Simulation summary

r2SCAN run on Al2S3 (I41/amd), self-trapped electron (remark: no self-trapped carrier was found) finished: stabilisation energy of the self-trapped state = 0.00 eV
r2SCAN run on monoclinic S5Sc4Se (#12), self-localized electron (remark: no self-trapped carrier was found) finished: stabilisation energy of the self-trapped state = 0.00 eV
r2SCAN run on monoclinic BeCuGaSe3 (#8), self-localized electron (remark: no self-trapped carrier was found) finished: stabilisation energy of the self-trapped state = 0.00 eV
r2SCAN run on cubic Fe2SiTi (#225), hole trapped by its own lattice distortion (remark: no self-trapped carrier was found) finished: stabilisation energy of the self-trapped state = 0.00 eV
r2SCAN run on monoclinic strontium orthogermanate (Sr2GeO4) (#14), hole trapped by its own lattice distortion finished: stabilisation energy of the self-trapped state = 1.14 eV, trap level above the valence band edge = 2.65 eV, lattice distortion energy = 1.51 eV
r2SCAN+rVV10 run on altaite (lead telluride), self-localized electron (remark: no self-trapped carrier was found) finished: stabilisation energy of the self-trapped state = 0.00 eV
r2SCAN run on tetragonal BaLa2S5Zn (#140), hole trapped by its own lattice distortion finished: stabilisation energy of the self-trapped state = 0.05 eV, trap level above the valence band edge = 0.48 eV, lattice distortion energy = 0.43 eV, hopping barrier = 0.05 eV
r2SCAN+rVV10 run on trigonal CdHgTe2 (#156), hole trapped by its own lattice distortion (remark: no self-trapped carrier was found) finished: stabilisation energy of the self-trapped state = 0.00 eV